When monoclinic MgNaRbBr4 (#11) is calculated with r2SCAN+rVV10, the rubidium electric field gradient (V_zz) is -2.64 ×10²¹ V/m², the EFG asymmetry (Rb) is 0.07, the unsigned quadrupole coupling constant (QCC) of Rb is 8.52 MHz, the highest NQR transition frequency for Rb is 4.26 MHz, the sodium electric field gradient (V_zz) is -0.55 ×10²¹ V/m² and the EFG asymmetry (Na) is 0.22.
We ran DFT (r2SCAN) on monoclinic Cs2RbC2O6 (#12) and found that its magnetic moment is 0.09 μB/atom.
We ran DFT (r2SCAN) on rhombohedral AlAg6Mg8 (#148) and found that its silver 4d density of states at the Fermi energy per eV per silver atom is 0.028 and its aluminum 3p density of states at the Fermi energy per eV per aluminum atom is 0.66.
We ran hybrid DFT (HSE06) on trigonal WTaSi2C4 (#156) and found that its volume per atom is 11.8 A^3/atom.